Simulation summary

film of Cr(110) on NbO(110) (niobium monoxide structure) / r²SCAN+rVV10 / work of separation W_sep 3.28 J m⁻² / work of adhesion (capped at twice the metal surface energy) 3.28 J m⁻² / Young contact angle θY 87 degrees / interfacial separation 1.85 angstrom
film of cubic Mg₂Ge(110) on cubic RuSi(110) / r²SCAN+rVV10 / work of separation W_sep 2.54 J m⁻² / smallest cross-interface atomic separation 2.51 angstrom / interfacial dipole energy -1.55 eV
Pm-3m Ca3SnO(110) on Fd-3m ZnAl2S4(110) / r²SCAN+rVV10 / work of separation W_sep 1.43 J m⁻² / smallest cross-interface atomic separation 1.80 angstrom / interfacial dipole energy -2.14 eV
film of cubic YPt₃(100) on cubic TiN(100) / r²SCAN+rVV10 / work of separation W_sep 3.11 J m⁻² / smallest cross-interface atomic separation 2.15 angstrom / contact potential 2.51 eV
Fm-3m Ir(110) on I-4 Ni3P(110) / r²SCAN+rVV10 / work of separation W_sep 3.87 J m⁻² / smallest cross-interface atomic separation 2.27 angstrom / contact potential 0.250 eV
film of Zn(0001) on TiN(001) (rock salt structure) / r²SCAN+rVV10 / work of separation W_sep 1.19 J m⁻² / work of adhesion (capped at twice the metal surface energy) 1.15 J m⁻² / Young contact angle θY 0 degrees / interfacial separation 2.66 angstrom
film of trigonal Ta₂C(0001) on cubic SrF₂(111) / r²SCAN+rVV10 (remark: this method failed a lab check: work of separation) / work of separation W_sep 0.74 J m⁻²
film of orthorhombic YScO₃(100) on tetragonal CuGaSe₂(110) / r²SCAN+rVV10 / work of separation W_sep 1.13 J m⁻² / smallest cross-interface atomic separation 1.88 angstrom / interfacial dipole energy -1.26 eV
film of cubic YSe(100) on orthorhombic V₃B₄(110) / r²SCAN+rVV10 / work of separation W_sep 2.33 J m⁻² / smallest cross-interface atomic separation 2.41 angstrom / contact potential -2.17 eV
bilayer BiTeI / r²SCAN+rVV10 / ideal work of separation 0.226 J m⁻² / tangential interface stiffness (Kt) 10.7 GPa/nm / vertical gap between the layers' outermost atomic centres 3.269 angstrom
film of trigonal Ag₂F(011̄1) on tetragonal AgGaSe₂(101) / r²SCAN+rVV10 (remark: this method failed a lab check: work of separation) / work of separation W_sep 0.99 J m⁻²
film of orthorhombic Ca₂SiO₄(110) on orthorhombic MgGeN₂(100), lattice match 3 / r²SCAN+rVV10 / work of separation W_sep 1.42 J m⁻² / smallest cross-interface atomic separation 1.81 angstrom / interfacial dipole energy -3.73 eV
Fm-3m VN(100) on Fm-3m CaS(100) / r²SCAN+rVV10 (remark: this method failed a lab check: work of separation) / work of separation W_sep 0.574 J m⁻²
Fm-3m ScSe(100) on P-1 HfZrO4(101) [baddeleyite (-101)] / r²SCAN+rVV10 (remark: this method failed a lab check: work of separation) / work of separation W_sep 0.99 J m⁻²
Cmcm ScSi(111) on P-3m1 CaCd2As2(10-11) / r²SCAN+rVV10 (remark: this method failed a lab check: work of separation) / work of separation W_sep 1.01 J m⁻²
film of cubic GaSb(110) on orthorhombic SiS₂(010) / r²SCAN+rVV10 / work of separation W_sep 0.142 J m⁻² / smallest cross-interface atomic separation 3.62 angstrom / interfacial dipole energy 0.0535 eV
film of hexagonal WN(101̄2) on hexagonal YInO₃(101̄0) / r²SCAN+rVV10 (remark: this method failed a lab check: work of separation) / work of separation W_sep 2.87 J m⁻²
film of hexagonal WC(101̄1) on cubic InTe(111) / r²SCAN+rVV10 / work of separation W_sep 2.04 J m⁻² / smallest cross-interface atomic separation 2.77 angstrom / contact potential 0.192 eV
I41/amd Sn(100) on Fm-3m TiC(100) / r²SCAN+rVV10 / work of separation W_sep 1.61 J m⁻² / smallest cross-interface atomic separation 2.32 angstrom / contact potential -0.574 eV
film of tetragonal Mo₂N(001) on tetragonal Gd₂BiO₂(001) / r²SCAN+rVV10 / work of separation W_sep 2.09 J m⁻² / smallest cross-interface atomic separation 2.80 angstrom / contact potential -1.31 eV
film of orthorhombic W₂C(010) on orthorhombic VB(111) / r²SCAN+rVV10 / work of separation W_sep 5.23 J m⁻² / smallest cross-interface atomic separation 1.69 angstrom / contact potential 0.0868 eV
film of tetragonal Bi₂OS₂(001) on tetragonal Ba₂SnO₄(001), lattice match 2 / r²SCAN+rVV10 / work of separation W_sep 0.391 J m⁻² / smallest cross-interface atomic separation 3.11 angstrom / interfacial dipole energy 0.689 eV
film of cubic BaSe(100) on monoclinic Y₂GeO₅(101̄) / r²SCAN+rVV10 / work of separation W_sep 1.08 J m⁻² / smallest cross-interface atomic separation 2.55 angstrom / interfacial dipole energy -1.05 eV
I4/m Ba2CaWO6(112) on F-43m SiC(110) / r²SCAN+rVV10 / work of separation W_sep 2.09 J m⁻² / smallest cross-interface atomic separation 1.67 angstrom / interfacial dipole energy -2.42 eV